First-principles data

formula, symmetry, case, functional, remark, result, experiment
barite-type calcium sulphate, -, -, r2SCAN+rVV10, -, formation energy -2.41 eV/atom, "CaSO4 (anhydrous, Cmcm): formation enthalpy -1432.7 kJ/mol (298 K)"
Al4 As1 P1 Sb2, R3m, "germanium dopant on an aluminum site (Ge_Al) (next to 1 As and 3 P), 1-in-16 replacement", r2SCAN, -, cell parameter a 4.177 Å; c-axis length 40.65 Å; average distance from the dopant site to its 4 nearest neighbors 2.558 Å; change in average atomic volume 0.555 %, -
Mo3Al2C, P4132, "(110) surface, ending in 2 Mo over 2 Al", r2SCAN, -, out-of-plane displacement of outer molybdenum atoms (positive away from the slab centre) -0.24 Å, -
Cd1 Mg1 S3 Sn1, P3m1, under biaxial strain of +1% in the (112̄0) plane, r2SCAN, without LO-TO splitting, maximum zone-center phonon frequency (no LO-TO splitting) 294 cm^-1, -
Hf2 Ni2 Zn3, C2/m, -, r2SCAN, "metallic, and in good metals electrons carry most of the heat", bulk-to-shear modulus ratio 2.28; longitudinal elastic wave velocity (v_l) 4.61 km s⁻¹; transverse acoustic velocity 2.43 km s⁻¹; average speed of sound 2.72 km s⁻¹; Debye temperature θ_D 329 K; glass limit of κ_lat 0.87 W/mK, -
C1 F2 N2 Sr2, P3̄m1, T/K = 300, r2SCAN, -, frequency below which phonons contribute 50% of κ_L in 100 nm grains 83 cm^-1; frequency below which phonons contribute 90% of κ_L in 100 nm grains 171 cm^-1, -
Be1 O4 Zn3, Pmn2₁, "chlorine dopant on an oxygen site (Cl_O), 4b site (0.22, 0.68, 0.6), under growth conditions most favorable to the defect", r2SCAN with HSE06 band edges, further charges may be stable, charge-state +1 formation energy (E_F at the VB maximum) -1.44 eV; charge-state 0 formation energy (E_F at the VB maximum) 1.99 eV, -
Sr2Hf3O8, C2/m, electrons, HSE06 + SOC, -, "S (600 K, doping 1e+18 cm⁻³) -670 uV/K; S (600 K, doping 1e+19 cm⁻³) -472 uV/K; S (600 K, doping 1e+20 cm⁻³) -278 uV/K; S (600 K, doping 1e+21 cm⁻³) -112 uV/K", -